formula  symmetry  method  result
SrGa2S4  Fddd  r²SCAN  elastic constant (C44) 17.9 GPa; elastic constant (C55) 21.2 GPa; elastic constant (C66) 32.7 GPa
SrNi3Ge2  P63/mmc  r²SCAN  elastic constant (C11) 177 GPa; elastic constant (C12) 127 GPa; elastic constant (C13) 43.0 GPa; elastic constant (C33) 152 GPa; elastic constant (C44) 42.5 GPa
C3H7O8Yb  P-1  r2SCAN+rVV10  elastic constant (C24) -3.4 GPa; elastic constant (C25) -1.6 GPa; elastic constant (C26) 2.8 GPa; elastic constant (C34) -4.3 GPa; elastic constant (C35) -6.4 GPa; elastic constant (C36) 0.2 GPa
La2Pd3PtGa2  P3m1  r²SCAN  elastic constant (C11) 164 GPa; elastic constant (C12) 89.7 GPa; elastic constant (C13) 67.2 GPa; elastic constant (C33) 114 GPa; elastic constant (C44) 26.8 GPa; elastic constant (C14) 0.0 GPa
In2Sn2Te5  C2/m  r2SCAN+rVV10  elastic constant (C44) 6.0 GPa; elastic constant (C55) 17.1 GPa; elastic constant (C66) 13.5 GPa; elastic constant (C15) -14.7 GPa; elastic constant (C25) -9.3 GPa; elastic constant (C35) -11.1 GPa
Zr6Os7Al16  Fm-3m  r²SCAN  elastic constant (C11) 229 GPa; elastic constant (C12) 140 GPa; elastic constant (C44) 113 GPa
CrTiO4(SO4)  P1  r²SCAN  elastic constant (C44) 28.2 GPa; elastic constant (C55) 26.5 GPa; elastic constant (C66) 20.8 GPa; elastic constant (C14) -6.9 GPa; elastic constant (C15) 0.6 GPa; elastic constant (C16) 1.7 GPa
HfV6P4  P-6m2  r²SCAN  elastic constant (C11) 288 GPa; elastic constant (C12) 169 GPa; elastic constant (C13) 108 GPa; elastic constant (C33) 317 GPa; elastic constant (C44) 114 GPa
Al2O3  C2/m  r²SCAN  elastic constant (C44) 100 GPa; elastic constant (C55) 95.3 GPa; elastic constant (C66) 145 GPa; elastic constant (C15) 33.5 GPa; elastic constant (C25) -38.1 GPa; elastic constant (C35) -7.5 GPa
Ca2Rh3As2  C2/m  r²SCAN  elastic constant (C46) 6.4 GPa
KZn4Sb3O12  R3  r²SCAN  elastic constant (C15) -10.2 GPa
SbI3Br2Cl6  P-1  r2SCAN+rVV10  elastic constant (C44) 4.0 GPa; elastic constant (C55) 13.3 GPa; elastic constant (C66) 7.0 GPa; elastic constant (C14) 2.3 GPa; elastic constant (C15) 2.3 GPa; elastic constant (C16) -1.0 GPa